r2SCAN meta-GGA gives monoclinic intermetallic Sr2Au5Sn2 in C2/m, monoclinic a hyperbolic spectral bandwidth Δ(ħω) of 0.00 eV and an average interband ε₂ between 800 and 2500 nm of 38.
r2SCAN+rVV10 with HSE06 band edges predicts that a vertical MoS2/PtSe2 heterostructure of monolayers (remark: this method failed a lab check: barrier for holes) has a hole barrier from PtSe2 into MoS2 of 0.364 eV.
r2SCAN meta-GGA predicts that trigonal sodium lead scandium fluoride (NaPbScF6) in P-31c, trigonal has an average Bader volume of Na of 8.0 Å³, an average Bader volume of Pb of 22.7 Å³, an average Bader volume of Sc of 8.1 Å³ and an average Bader volume of F of 17.0 Å³.
r2SCAN meta-GGA gives hexagonal Sr3SbBO3 in P63/mmc, hexagonal a compression modulus of 57 GPa.
r2SCAN meta-GGA gives tetragonal intermetallic Ba2Zn4In3Sn in P-4m2, tetragonal a DOS(EF) of 0.43 per eV per atom.
r2SCAN+rVV10 shifted to the HSE06 gap predicts that monoclinic C7H5FeNO5 in P21/c, monoclinic has a computed optical absorption onset relative to Eg of 0.03 eV, an optical absorption edge at 10 μm⁻¹ (direct transitions only) of 1.55 eV and a limiting efficiency of a 0.5-micrometre-thick solar cell based on the direct absorption spectrum of 30.1 %.
r2SCAN meta-GGA predicts that tetragonal silver zinc aluminum telluride (AgZn2AlTe4) in I-42m, tetragonal has a Frohlich parameter (hole) of 0.44 and an electron polaron coupling constant α of 0.24.
r2SCAN meta-GGA gives hexagonal scandium cobalt silicide (Sc2Co3Si) in P63/mmc, hexagonal a Sc root mean square displacement (1D RMSD) at 298 K of 0.077 Å, a Co root mean square displacement (1D RMSD) at 298 K of 0.070 Å and a Si root mean square displacement (1D RMSD) at 298 K of 0.073 Å.
HSE06 hybrid DFT predicts that rhombohedral manganese oxide (MnO2) in R-3m, rhombohedral has a computed VBM–CBM gap of 3.41 eV. When MnO2 (pyrolusite, P42/mnm) is measured, the band gap is 0.25 eV.
r2SCAN meta-GGA gives tetragonal nickel indium telluride (Ni3InTe2) in I4/mmm, tetragonal (remark: metallic, and in good metals electrons carry most of the heat) a bulk-to-shear modulus ratio of 2.19, a longitudinal wave speed cL of 4.15 km/s, a shear-wave speed cs of 2.21 km/s, a Debye sound velocity vD of 2.47 km/s, a Debye characteristic temperature of 273 K and a minimum lattice thermal conductivity of 0.66 W m-1 K-1.
r2SCAN meta-GGA gives tetragonal intermetallic Th2Pd in I4/mcm, tetragonal a phonon cutoff energy of 17 meV.
r2SCAN+rVV10 shifted to the HSE06 gap predicts that monoclinic cesium protactinium uranium sulfide (Cs2PaU2S6) in C2/m, monoclinic has a RI (long-wavelength limit) of 2.96, an optical dielectric constant of 8.76, an optical constant n at 589 nm of 1.98, a Δn (long-wavelength limit) of 1.137, an optical anisotropy Δn (589 nm) of 0.401 and an optical absorption edge at 1 μm⁻¹ (direct transitions only) of 0.86 eV.
DFT (PBEsol) gives cubic lanthanum scandium sulfide (La3ScS4) in Pm-3m, cubic a compression modulus of 91 GPa.
r2SCAN meta-GGA predicts that triclinic intermetallic MgGa4Sn in P-1, triclinic has a mean Bader charge on magnesium atoms of 1.54 e, a mean Bader charge on gallium atoms of -0.37 e and a mean Bader charge on tin atoms of -0.05 e.
r2SCAN meta-GGA predicts that rhombohedral strontium tin oxide (SrSnO3) in R-3, rhombohedral (remark: without LO-TO splitting) has a maximum zone-center phonon frequency (no LO-TO splitting) of 618 1/cm.
r2SCAN meta-GGA gives Sr2Pt3Ga4Ge in P-4m2 a DOS(EF) of 0.47 per eV per atom.
r2SCAN+rVV10 predicts that monoclinic C13H16O4 in P21, monoclinic has an a-axis electron effective mass of 6.0 m0 and an electron effective mass along b of 8.4 m0.
HSE06 hybrid DFT predicts that monoclinic barium neptunium molybdenum oxide (Ba2NpMoO6) in C2/m, monoclinic has a computed direct gap Eg^dir of 1.52 eV.
r2SCAN meta-GGA gives a (021) slab of orthorhombic hafnium boride (Hf5B6) in Cmmm, orthorhombic (top layer Hf, then Hf, Hf, Hf and B and, on the other side, top layer Hf, then B) a γ_avg of 3.31 J/m^2 and an isotropic part of the mean tensile surface stress of 2.4 N/m.
HISS predicts that a (100) slab of melilite-type Be2Nd2SiO7 (3.7 Å film) (remark: doubtful: the result may have an error that comes from the set-up or the analysis) has a maximum local spin moment of 2.841 μ_B.
r2SCAN meta-GGA predicts that the neutral V(Cr) defect in orthorhombic hafnium chromium phosphide (HfCrP) in Pnma, orthorhombic (Cr-rich) has a formation enthalpy of 1.03 eV.
HSE06 hybrid DFT gives the Nb(Si) defect in wurtzite-derived ZnSiN2 (1 in 8) a computed largest energy gap near the Fermi level of 2.837 eV, a computed energy of the lowest unoccupied state relative to the highest occupied state of 1.561 eV, a total magnetic moment per cell of 1 μ_B and a maximum local spin moment of 0.503 μ_B.
PET-OMat-S (machine-learned potential) gives RuCu2Al3 in P4/mmm a lowest Γ-point phonon frequency excluding acoustic modes (imaginary reported as negative) of 113.6 1/cm.
DFT (PBEsol) gives tetragonal intermetallic Ta3Cr2 in I4/mmm, tetragonal a C33 of 353.7 GPa, a C44 of 36.97 GPa, a Voigt-Reuss-Hill Poisson ratio ν_VRH of 0.390, a longitudinal sound speed in the polycrystalline material of 4.578 km/s, a shear sound speed (polycrystalline) of 1.942 km/s and a θD^el of 264.9 K.
DFT-LDA gives triclinic Cu2Al2Te2SeS in P1, triclinic a mean atomic volume of 22.5 Å^3/atom.
r2SCAN+U gives orthorhombic thallium nickel platinum oxide (TlNiPtO4) in Imma, orthorhombic a density of states at the Fermi level with spin-orbit coupling of 0.23 per eV per atom.
HSE06 hybrid DFT gives tetragonal Al2GeS in I-42d, tetragonal a computed VBM–CBM gap of 1.77 eV.
r2SCAN meta-GGA predicts that C(O)–F(O) in α-quartz SiO2 (remark: C_O–F_O(-1) has rearranged away from the named sites) has a binding energy Eb for C(O)^0 + F(O)^1- ⇌ (C(O)-F(O))^1- (> 0 is attractive) of 4.91 eV.
HSEsol gives orpiment (As2S3) in P21/c a Debye characteristic temperature of 203 K. Experiment gives As2S3 (amorphous) a Debye temperature of 171 K (from elastic constants, sound velocities).
r2SCAN meta-GGA predicts that SrCaAl4 in F-43m has a magnetic moment per atom of 0.00 μB/atom.
r2SCAN meta-GGA gives BeTe in F-43m an electron Fröhlich coupling constant of 0.224, an e⁻ polaron binding energy of 14 meV, an electron effective mass including polaronic renormalisation of 0.39 m0, a hole Fröhlich parameter αh of 0.236, a binding energy of the hole polaron of 15 meV and a polaron effective mass mp* (holes) of 0.46 m0.
vdW-DF-cx gives monoclinic Ge2PtSe2Te2 in C2/m, monoclinic a mean atomic volume of 25.2 Å^3/atom.